First-principles data

rhombohedral As$_2$Se$_3$ in R$\bar{3}$m, No. 166; r2SCAN+rVV10; unit-cell volume (hexagonal axes) 346.4 Å³; number of formula units Z 3
rhombohedral Ni$_3$IrSi$_8$ in R$\bar{3}$m, No. 166; DFT (r2SCAN); unit-cell volume (hexagonal axes) 489.5 Å³; number of formula units Z 3
monoclinic Ga$_2$TeSe$_4$ in C2/m, No. 12; HSE06+D3(BJ); unit-cell volume (Z = 2) 343.7 Å³; volume per atom 24.55 Å³
rhombohedral CrRbS$_2$ in R$\bar{3}$m, No. 166; DFT (r2SCAN); unit-cell volume (hexagonal axes) 259.4 Å³; number of formula units Z 3; volume per atom 21.62 Å³
orthorhombic Ti$_2$C in Pbcn, No. 60; LAK; unit-cell volume (12 atoms) 160.7 Å³
cubic Cd$_8$Pt$_4$Ca$_3$ in Fm$\bar{3}$m, No. 225; DFT (r2SCAN); unit-cell volume (Z = 8) 2483 Å³
tetragonal InZnRh$_2$ in P4/mmm, No. 123; DFT (LDA); unit-cell volume (4 atoms) 57.23 Å³
monoclinic Al$_4$CdSb$_4$Se in Cm, No. 8; DFT-PBEsol; unit-cell volume 581.7 Å³; number of formula units Z 2
Mo5B6 in Cmmm; PET-OMat-S (machine-learned potential); unit-cell volume 218.7 Å³; number of formula units Z 2
tetragonal B$_3$As$_2$Sb in P$\bar{4}$m2, No. 115; DFT-PBEsol; unit-cell volume 179.0 Å³; number of atoms in the cell 12
orthorhombic SnGaPd$_4$ in Pnma, No. 62; DFT (r2SCAN); unit-cell volume (24 atoms) 385.0 Å³; volume per atom 16.04 Å³
orthorhombic AuRbS in Cmcm, No. 63; HSEsol; unit-cell volume (Z = 4) 354.5 Å³